- ScSi(010)/Si(001) contact with Ge dopant atoms on interfacial Si sites, areal density 1.69 × 10¹⁴ cm⁻²: r2SCAN (remark: the Fermi level reaches a band edge; an idealized interface; this method failed its lab check) change in n-type Schottky barrier height (doped − undoped) 0.00 eV
- Cl as an interstitial at the interface of TiSi(010) on Si(110), 1.59×10¹⁴ per cm²: HSE06 (remark: another sort of site lies lower; this method puts another site lower; a lone dopant may differ; an idealized interface; the same calculation in r2SCAN failed its lab check) change in n-type Schottky barrier height (doped − undoped) 0.13 eV